Calculated properties

At the DFT (r2SCAN) level, RuIrSn6 (space group P-1) shows a unit cell volume of 1798 Å³ and a number of atoms in the cell of 80.

According to PET-OMat-S (machine-learned potential), tetragonal Na2MnNiO4 (space group I-4m2) has a cell volume V (16 atoms) of 169.6 Å³.

At the PET-OMat-S (machine-learned potential) level, rhombohedral Na2LiCu3C6 (space group R32) shows a unit cell volume (hexagonal axes, Z = 3) of 669.4 Å³.

At the r2SCAN+D3(BJ) level, tetragonal InAl4P5 (space group I-4m2) shows a conventional cell volume of 424.6 Å³, a number of atoms in the cell of 20 and a volume per atom of 21.23 Å³.

At the DFT (PBEsol) level, orthorhombic Li5AlO4 (space group Pmmn) shows a unit cell volume of 185.0 Å³ and a number of formula units Z of 2.

At the r2SCAN+U level, orthorhombic CoVO3 (space group Cmcm) shows a cell volume V (20 atoms) of 281.8 Å³ and a volume per atom of 14.09 Å³.

At the DFT (r2SCAN) level, cubic TiIrP (space group F-43m) shows a unit cell volume (Z = 4) of 191.9 Å³.

At the DFT (PBEsol) level, orthorhombic Ca2ZnSSe2 (space group Cmc21) shows a unit cell volume (24 atoms) of 645.6 Å³ and a volume per atom of 26.90 Å³.

At the GFN1-xTB (tight binding) level, BP (space group Fmm2) shows a unit-cell volume (Z = 4) of 128.4 Å³.

At the PET-MAD-S 1.6+D3(BJ) (machine-learned potential) level, tetragonal Al5P4As (space group I-4) shows a conventional cell volume (20 atoms) of 413.6 Å³.

According to DFT (r2SCAN), rhombohedral CuBe3 (space group R3m) has a unit-cell volume (hexagonal axes, 36 atoms) of 311.8 Å³.

At the DFT (PBEsol) level, cubic Li3Cu (space group Fm-3m) shows a unit-cell volume of 235.7 Å³ and a number of atoms in the cell of 16.

At the r2SCAN+U+rVV10 level, monoclinic Co2O3 (space group C2/m) shows a unit-cell volume (20 atoms) of 190.6 Å³ and a volume per atom of 9.530 Å³.

According to DFT (PBE), cubic IrPtSi (space group F-43m) has a cell volume (Z = 4) of 183.0 Å³.

At the hybrid DFT (HSE06) level, tetragonal NaYTiNbO6F (space group P4122) shows a conventional cell volume of 532.8 Å³ and a number of formula units Z of 4.

At the DFT (r2SCAN) level, Li2BaPbO4 (space group I-42m) shows a cell volume (16 atoms) of 232.5 Å³ and a volume per atom of 14.53 Å³.

At the PET-OMat-S (machine-learned potential) level, tetragonal ScAu2 (space group I4/mmm) shows a unit cell volume (6 atoms) of 112.2 Å³.

According to DFT (r2SCAN), monoclinic Rb2CaSnO4 (space group P2/m) has a conventional cell volume (8 atoms) of 127.7 Å³ and a volume per atom of 15.96 Å³.

According to hybrid DFT (HSE06), L12 Pt3Pb has a cell volume of 67.79 Å³ and a number of atoms in the cell of 4.

At the PBEsol+D3(BJ) level, zinc-blende MgSe (space group F-43m) shows a conventional cell volume of 202.8 Å³ and a number of formula units Z of 4.

According to r2SCAN+D3(BJ)-ATM, CdBr2 (space group P3m1) has a volume of the conventional unit cell of 263.0 Å³ and a number of atoms in the cell of 9.

According to r2SCAN+rVV10, monoclinic Sc2InCl5F2 (space group P2/m) has a conventional cell volume of 523.0 Å³ and a number of formula units Z of 2.

At the DFT (r2SCAN) level, Y3Ti3Rh9Si2 (space group P-62m) shows a volume of the conventional unit cell (Z = 1) of 274.9 Å³.

At the DFT (PBEsol) level, cubic Cu2S (space group Pn-3m) shows a conventional cell volume of 115.6 Å³ and a number of atoms in the cell of 6.

According to DFT (r2SCAN), monoclinic La12Nb3IO28 (space group Pm) has a unit cell volume of 676.7 Å³ and a number of atoms in the cell of 44.

At the DFT (PBE) level, tetragonal Mn2Pd (space group I4/mmm) shows a conventional cell volume of 85.38 Å³, a number of formula units Z of 2 and a volume per atom of 14.23 Å³.

According to DFT (r2SCAN), tetragonal NaICl4 (space group P4/mcc) has a conventional cell volume (Z = 2) of 351.8 Å³.

At the PET-OMAD-S (machine-learned potential) level, CaCd2In (space group Fm-3m) shows a volume of the conventional unit cell (Z = 4) of 372.9 Å³.

According to DFT (PBEsol), Cr3Si-type Nb3Pt has a cell volume V (Z = 2) of 134.7 Å³ and a volume per atom of 16.83 Å³.

According to DFT (r2SCAN), HfV2Ga4 (space group I4/mmm) has a volume of the unit cell of 214.6 Å³, a number of formula units Z of 2 and a volume per atom of 15.33 Å³.

According to r2SCAN+rVV10, GeWTe3 (space group P-1) has a cell volume (60 atoms) of 1662 Å³.

According to r2SCAN+rVV10, Ta2Te5 (space group P63/mmc) has a volume of the conventional unit cell of 403.3 Å³, a number of atoms in the cell of 14 and a volume per atom of 28.81 Å³.